{"compound": "RbInBr2", "space_group": "Pmmn", "method": "r²SCAN+rVV10", "m_e* along b [m_0]": 0.33, "electron effective mass along the a axis [m_0]": 0.70, "electron mass parallel to the c-axis [m_0]": 4.2}